Q: What does PET-OMat-S (machine-learned potential) give for MnCu2Zn6 (C2/m) (remark: not the ground state)?
A: The unit cell volume is 248.9 Å³ and the number of formula units Z is 2.

Q: What does SG4 give for Ac4 Cd1 O8 Zn1 (Cmmm)?
A: The unit-cell volume is 433.2 Å³ and the number of formula units Z is 2.

Q: What does DFT (PBE) give for pyrite-type ZnSe2?
A: The volume of the conventional unit cell is 257.6 Å³, the number of formula units Z is 4 and the volume per atom is 21.47 Å³.

Q: What does DFT-LDA give for Ba2PI (R-3m)?
A: The cell volume (hexagonal axes) is 452.2 Å³ and the number of formula units Z is 3.

Q: What does r2SCAN+rVV10 give for Ba6 I3 P1 Te2 (C2/m)?
A: The volume of the conventional unit cell is 993.8 Å³ and the number of atoms in the cell is 24.

Q: What does r2SCAN meta-GGA give for Cl6 K3 Sc1 (R-3)?
A: The unit cell volume (hexagonal axes, 30 atoms) is 912.3 Å³.

Task: estimate the DFT-LDA result for Au1 Ge1 In2 Sr1 (I4mm).
Answer: cell volume (10 atoms) 233.8 Å³

Q: What does r2SCAN+rVV10 give for (NH4)2B4O7·2H2O (Fdd2)?
A: The cell volume is 1814 Å³ and the number of formula units Z is 8.